formula; symmetry; theory; shear modulus [GPa]; Young's modulus [GPa]; Poisson ratio; density [g/cm³]; hydrostatic bulk modulus [GPa]; universal anisotropy index
InIrO4; P21/c; DFT-r2SCAN; 85.0; 224; 0.32; 8.74; 199; 2.2